Cu<sub>2</sub>MgSc (P6<sub>3</sub>/mmc, #194) by PET-OMAD-S (machine-learned potential) → lowest zone-center optical phonon frequency (negative if imaginary) 98.70 1/cm, mean coefficient of linear thermal expansion at room temperature 15.61 ppm/K, Grüneisen coefficient at a temperature of 300 K 1.647, heat capacity C<sub>p</sub> at room temperature 95.64 J/(mol K), S_298.15 129.88 J/(mol K)
PbSi<sub>7</sub> (Cmm2, #35) by PBEsol → lowest zone-center optical phonon frequency (negative if imaginary) 58.28 1/cm, mean coefficient of linear thermal expansion at room temperature 2.087 ppm/K, Grüneisen coefficient at a temperature of 300 K 0.299, heat capacity C<sub>p</sub> at room temperature 168.72 J/(mol K), S_298.15 207.28 J/(mol K)